Computed values

HISS predicts that Sc2In2YN5 (C2/m) has a calculated band gap of 3.09 eV.
GGA-PBEsol predicts that LiLu2NbO6 (R3) has a calculated band gap of 3.79 eV.
r²SCAN gives EuYRh2B2N2 (P4mm) a Vzz at the Y nucleus of -9.68 ×10²¹ V/m², a quadrupole asymmetry parameter for yttrium of 0.00, a Vzz at the Rh nucleus of 17.1 ×10²¹ V/m² and a quadrupole asymmetry parameter for rhodium of 0.08.
r²SCAN shifted to the HSE06 gap predicts that CsKPbO3 (C2/c) has a direct absorption onset at α = 1 μm⁻¹ of 2.97 eV, a calculated onset energy in excess of the band gap Eg of 0.11 eV, a direct absorption onset at α = 10 μm⁻¹ of 3.61 eV, a direct optical absorption coefficient α at λ = 589 nm of 0.00 per μm and a photovoltaic efficiency limit of a 0.5 μm film from direct optical transitions of 4.8 %.
r²SCAN gives TiTaNb2C4 (P2/m) an interband part of Im ε(ω) at a photon energy of 3 eV of 9.0 and an interband part of Im ε(ω) at a photon energy of 5 eV of 12.
r²SCAN+rVV10 predicts that 1L-PtTe2/1L-Mo0.5W0.5Se2 has an areal binding energy of 15.85 meV Å⁻², an interlayer distance d of 3.651 angstrom and an interface dipole Δ of 0.017 eV.
r²SCAN + SOC predicts that Sc4CoPt3 (I4/mmm) has an orbital moment of Co for c-axis magnetisation of 0.047 Bohr magnetons and an orbital magnetic moment of cobalt with spins along the a axis of 0.048 Bohr magnetons.
r²SCAN predicts that hcp Au has a bare conduction-electron plasma energy Ep of 9.10 eV, a minimum unscreened plasma energy over polarizations of 9.00 eV, a lowest volume plasmon energy Ep of 22.31 eV, a threshold photon energy ħω_ib for interband absorption of 1.70 eV, a negative of the ratio of the real to the imaginary part of the permittivity at 633 nm of 2.8 and a solar absorptance at zero transmittance of 21 %. Measurements on Au (Fm-3m) find a plasma energy of 9.1 eV (Drude model parameter).
r²SCAN gives CaY2Pd3 (P4/mmm) an interband part of Im ε(ω) at a photon energy of 0.5 eV of 32, an interband part of Im ε(ω) at a photon energy of 0.75 eV of 12, an interband part of Im ε(ω) at a photon energy of 1 eV of 15, an interband part of Im ε(ω) at a photon energy of 1.25 eV of 19, an interband part of Im ε(ω) at a photon energy of 1.5 eV of 17 and an interband part of Im ε(ω) at a photon energy of 2 eV of 7.6.
r²SCAN gives La3MnGaS7 (P6_3) (absolute temperature 600 K) an upper cut-off frequency enclosing 50% of the integrated spectral thermal conductivity κ(ω) for 100 nm grains of 39 cm-1 and an upper cut-off frequency enclosing 90% of the integrated spectral thermal conductivity κ(ω) for 100 nm grains of 102 cm-1.
r²SCAN gives YFe2Co2B (Cmm2) a (ρλ)_max (worst transport axis) of 105 ×10⁻¹⁶ Ω m².
r²SCAN gives SrCaTiO4 (I4mm) a high-frequency dielectric constant of 4.60, a RI of 2.14, a n_max − n_min of 0.035, a normal-incidence reflectance below the band gap of 0.132, an electronic polarizability αe of 11.8 Å³ per formula unit and a highest LO frequency of the IR-active modes of 774 cm-1.
r²SCAN+rVV10 with HSE06 band edges gives CaTe(100) with a CaO2H2(0001) overlayer a hole barrier from CaO2H2 into CaTe of -3.07 eV and an electron barrier from CaTe into CaO2H2 of 1.05 eV.
r²SCAN predicts that BaGaSn (P-6m2) has an intraband plasma frequency of 3.87 eV, an rms electron group velocity at EF of 6.43 ×10⁵ m/s, a product of resistivity and mean free path of 22.0 ×10⁻¹⁶ Ω m², a lowest plasma frequency ωp of 2.35 eV, a maximum plasma energy ħω_p of 4.44 eV and a resistivity scaling figure of merit ρλ for the best axis of 17.3 ×10⁻¹⁶ Ω m².
r²SCAN+rVV10 gives glassy Si30.4Sr8.1La4.3O21.2N36.1 (remark: a learned potential made the glass) an optical dielectric constant of 3.70 and a static relative permittivity of 11.6.
HSE gives C17H16O5 (P-1) a calculated band gap of 2.61 eV.